Simulation summary

ordered Hf0.5Ti0.5Si2 in No. 38
functional: PET-OMAD-S (machine-learned potential)
cell volume (12 atoms): 178.9 Å³

ErNiGe in No. 62
functional: PBE
unit cell volume (12 atoms): 209.6 Å³

GaAlN2 in Cm
functional: CHGNet 0.3.0 (machine-learned potential)
volume of the unit cell (16 atoms): 178.4 Å³

H4SnN2F2 in No. 12
functional: r²SCAN+D3(BJ)
unit cell volume: 164.7 Å³
number of formula units Z: 2

CuGaSn2O6 in No. 146
functional: rVV10+U
conventional cell volume (hexagonal axes, 30 atoms): 356.2 Å³
volume per atom: 11.87 Å³

Ti2SnSe6 in P-31m
functional: rev-vdW-DF2
unit cell volume: 209.0 Å³
number of atoms in the cell: 9

CoPSe in P213
functional: LDA
cell volume: 164.5 Å³
number of atoms in the cell: 12

SrCa2Cl6 in No. 71
functional: r²SCAN+rVV10
unit cell volume: 463.7 Å³
number of atoms in the cell: 18

K5Sc3Mo2S10 in No. 12
functional: r²SCAN+rVV10
volume of the unit cell (Z = 2): 870.0 Å³

zirconium orthosilicate (ZrSiO4) in No. 5
functional: PBEsol
unit cell volume (24 atoms): 560.8 Å³

ordered Sc0.5Al0.5N in No. 115
functional: r²SCAN+rVV10
cell volume: 49.21 Å³
number of atoms in the cell: 4

beta-cristobalite silicon dioxide in No. 122
functional: rigid-ion Morse (force field)
remark: doubtful
volume of the conventional unit cell: 204.1 Å³
number of formula units Z: 4
volume per atom: 17.01 Å³

Sc3MgFe in No. 51
functional: r2SCAN
conventional cell volume: 213.0 Å³
number of atoms in the cell: 10
volume per atom: 21.30 Å³

Ni4CuSe8 in No. 216
functional: PBEsol
unit cell volume: 963.2 Å³
number of formula units Z: 4

Sc3SeTe2 in No. 12
functional: PET-OMAD-S (machine-learned potential)
cell volume V: 273.2 Å³
number of atoms in the cell: 12

Ti4AgAl5 in No. 123
functional: EAM (force field)
unit cell volume: 173.5 Å³
number of atoms in the cell: 10
volume per atom: 17.35 Å³